First-principles data

triclinic GaFe$_2$AgTe$_4$ (P1, #1) / PBEsol (remark: not the ground state) / net moment per formula unit: 6.52 μB
MnV2S4 (P-1) / PBEsol (remark: not the ground state) / net magnetic moment: 0.00 μB per formula unit
orthorhombic CoGdGe$_3$ (Cmmm, #65) / HSE06 (remark: another spin order may be lower) / net magnetic moment: 8.01 μB/formula unit
Sn3Te4 (R-3m) / optB86b-vdW / net moment: 0.00 μB/formula unit
orthorhombic Sc$_4$C$_2$S (Cmcm, #63) / r2SCAN / total spin moment: 0.00 μB per formula unit
tetragonal In$_3$Ni$_{12}$Zr (P4/mmm, #123) / r2SCAN / total spin moment per formula unit: 2.4 μB
monoclinic Au$_5$Ir$_2$Ba$_{12}$ (Pm, #6) / r2SCAN / magnetic moment: 0.00 μB/formula unit
Rb2ZnO2 (Ibam) / r2SCAN / total spin moment: 0.00 μB/formula unit
Sc4In2TeO12 (P1) / r2SCAN / net magnetic moment: 0.00 μB/formula unit
tetragonal FeV$_4$O$_4$ (I4/m, #87) / r2SCAN (remark: another spin order may be lower) / magnetic moment per formula unit: 2.35 μB
Li2SrI4 (I-42m) / r2SCAN+rVV10 / magnetic moment: 0.00 μB per formula unit
rhombohedral PdBi$_4$Te$_3$ (R3m, #160) / r2SCAN+rVV10 / net magnetic moment: 0.00 μB per formula unit
orthorhombic Nb$_3$Cl$_7$ (Cmce, #64) / r2SCAN+rVV10 / total spin moment: 0.00 μB per formula unit
cubic Fe$_4$Cu$_3$NdO$_{12}$ (Im-3, #204) / r2SCAN+U (remark: 4f moments left out) / net magnetisation: 0.00 μB per formula unit
Ba6AgAs (P-31c) / r2SCAN / net magnetisation: 0.05 μB per formula unit
MgZr2N3 (Pnma) / r2SCAN / net magnetic moment: 0.00 μB/formula unit